DFT results

amorphous Ge25Sb25Se50 was studied in r2SCAN+rVV10 (remark: a learned potential made the glass), where its specific heat capacity in the harmonic approximation at 500 K equals 0.279 J g⁻¹ K⁻¹ and its specific heat capacity in the harmonic approximation at 600 K equals 0.280 J g⁻¹ K⁻¹. Within r2SCAN+rVV10, a-Bi0.49Ti0.31Nb0.2Ox (remark: a learned potential made the glass) is found to have a specific heat capacity in the harmonic approximation at 500 K of 0.390 J g⁻¹ K⁻¹ and a specific heat capacity in the harmonic approximation at 600 K of 0.401 J g⁻¹ K⁻¹. amorphous Si77B18H5 at 2.435 g/cm³ was studied in r2SCAN+rVV10 (remark: a learned potential made the glass), where its specific heat capacity in the harmonic approximation at 100 K equals 0.302 J g⁻¹ K⁻¹, its specific heat capacity in the harmonic approximation at 150 K equals 0.478 J g⁻¹ K⁻¹, its specific heat capacity in the harmonic approximation at 200 K equals 0.614 J g⁻¹ K⁻¹, its specific heat capacity in the harmonic approximation at 250 K equals 0.714 J g⁻¹ K⁻¹, its specific heat capacity in the harmonic approximation at 300 K equals 0.785 J g⁻¹ K⁻¹ and its specific heat capacity in the harmonic approximation at 400 K equals 0.876 J g⁻¹ K⁻¹. Within r2SCAN+rVV10, a-Al0.37Ta0.35Hf0.28Ox (remark: a learned potential made the glass) is found to have a specific heat capacity in the harmonic approximation at 500 K of 0.416 J g⁻¹ K⁻¹ and a specific heat capacity in the harmonic approximation at 600 K of 0.434 J g⁻¹ K⁻¹. Within r2SCAN+rVV10, amorphous Ge27As23Se44S6 (remark: a learned potential made the glass) is found to have a specific heat capacity in the harmonic approximation at 500 K of 0.331 J g⁻¹ K⁻¹ and a specific heat capacity in the harmonic approximation at 600 K of 0.334 J g⁻¹ K⁻¹. Within r2SCAN+rVV10, a-Hf0.44Zr0.4Y0.16Ox (remark: a learned potential made the glass) is found to have a specific heat capacity in the harmonic approximation at 500 K of 0.409 J g⁻¹ K⁻¹ and a specific heat capacity in the harmonic approximation at 600 K of 0.422 J g⁻¹ K⁻¹. a-TiTaOx (Ti:Ta = 91:9) was studied in r2SCAN+rVV10 (remark: a learned potential made the glass), where its specific heat capacity in the harmonic approximation at 500 K equals 0.719 J g⁻¹ K⁻¹ and its specific heat capacity in the harmonic approximation at 600 K equals 0.747 J g⁻¹ K⁻¹. Within r2SCAN+rVV10, amorphous Al47Hf36W17 oxide (remark: a learned potential made the glass) is found to have a specific heat capacity in the harmonic approximation at 100 K of 0.141 J g⁻¹ K⁻¹, a specific heat capacity in the harmonic approximation at 150 K of 0.218 J g⁻¹ K⁻¹, a specific heat capacity in the harmonic approximation at 200 K of 0.281 J g⁻¹ K⁻¹, a specific heat capacity in the harmonic approximation at 250 K of 0.331 J g⁻¹ K⁻¹, a specific heat capacity in the harmonic approximation at 300 K of 0.369 J g⁻¹ K⁻¹ and a specific heat capacity in the harmonic approximation at 400 K of 0.422 J g⁻¹ K⁻¹. amorphous Hf33Al30Y24Ta13 oxide was studied in r2SCAN+rVV10 (remark: a learned potential made the glass), where its specific heat capacity in the harmonic approximation at 500 K equals 0.436 J g⁻¹ K⁻¹ and its specific heat capacity in the harmonic approximation at 600 K equals 0.452 J g⁻¹ K⁻¹. amorphous Ge47S30Te23 was studied in r2SCAN+rVV10 (remark: a learned potential made the glass), where its specific heat capacity in the harmonic approximation at 100 K equals 0.224 J g⁻¹ K⁻¹, its specific heat capacity in the harmonic approximation at 150 K equals 0.272 J g⁻¹ K⁻¹, its specific heat capacity in the harmonic approximation at 200 K equals 0.297 J g⁻¹ K⁻¹, its specific heat capacity in the harmonic approximation at 250 K equals 0.311 J g⁻¹ K⁻¹, its specific heat capacity in the harmonic approximation at 300 K equals 0.319 J g⁻¹ K⁻¹ and its specific heat capacity in the harmonic approximation at 400 K equals 0.329 J g⁻¹ K⁻¹. Within r2SCAN+rVV10, a-Zr0.53Ta0.47Ox (remark: a learned potential made the glass) is found to have a specific heat capacity in the harmonic approximation at 100 K of 0.147 J g⁻¹ K⁻¹, a specific heat capacity in the harmonic approximation at 150 K of 0.222 J g⁻¹ K⁻¹, a specific heat capacity in the harmonic approximation at 200 K of 0.281 J g⁻¹ K⁻¹, a specific heat capacity in the harmonic approximation at 250 K of 0.324 J g⁻¹ K⁻¹, a specific heat capacity in the harmonic approximation at 300 K of 0.357 J g⁻¹ K⁻¹ and a specific heat capacity in the harmonic approximation at 400 K of 0.399 J g⁻¹ K⁻¹. amorphous Y36Zr35La29 oxide was studied in r2SCAN+rVV10 (remark: a learned potential made the glass), where its specific heat capacity in the harmonic approximation at 500 K equals 0.468 J g⁻¹ K⁻¹ and its specific heat capacity in the harmonic approximation at 600 K equals 0.479 J g⁻¹ K⁻¹. a-TaGaOx (Ta:Ga = 94:6) was studied in r2SCAN+rVV10 (remark: a learned potential made the glass), where its specific heat capacity in the harmonic approximation at 500 K equals 0.353 J g⁻¹ K⁻¹ and its specific heat capacity in the harmonic approximation at 600 K equals 0.367 J g⁻¹ K⁻¹. amorphous In7Se69Te24 was studied in r2SCAN+rVV10 (remark: a learned potential made the glass), where its specific heat capacity in the harmonic approximation at 100 K equals 0.206 J g⁻¹ K⁻¹, its specific heat capacity in the harmonic approximation at 150 K equals 0.235 J g⁻¹ K⁻¹, its specific heat capacity in the harmonic approximation at 200 K equals 0.248 J g⁻¹ K⁻¹, its specific heat capacity in the harmonic approximation at 250 K equals 0.255 J g⁻¹ K⁻¹, its specific heat capacity in the harmonic approximation at 300 K equals 0.258 J g⁻¹ K⁻¹ and its specific heat capacity in the harmonic approximation at 400 K equals 0.262 J g⁻¹ K⁻¹. Within r²SCAN, Co–Fe–Ti–Nb metallic glass (50 at.% Co, 21 at.% Fe, 17 at.% Ti and 12 at.% Nb) (remark: a learned potential made the glass; some cells are partly ordered) is found to have a specific heat capacity in the harmonic approximation at 100 K of 0.238 J g⁻¹ K⁻¹, a specific heat capacity in the harmonic approximation at 150 K of 0.315 J g⁻¹ K⁻¹, a specific heat capacity in the harmonic approximation at 200 K of 0.352 J g⁻¹ K⁻¹, a specific heat capacity in the harmonic approximation at 250 K of 0.372 J g⁻¹ K⁻¹, a specific heat capacity in the harmonic approximation at 300 K of 0.384 J g⁻¹ K⁻¹ and a specific heat capacity in the harmonic approximation at 400 K of 0.396 J g⁻¹ K⁻¹. a-Ag–Te (21 at.% Ag and 79 at.% Te) was studied in r2SCAN+rVV10 (remark: a learned potential made the glass), where its specific heat capacity in the harmonic approximation at 500 K equals 0.201 J g⁻¹ K⁻¹ and its specific heat capacity in the harmonic approximation at 600 K equals 0.201 J g⁻¹ K⁻¹.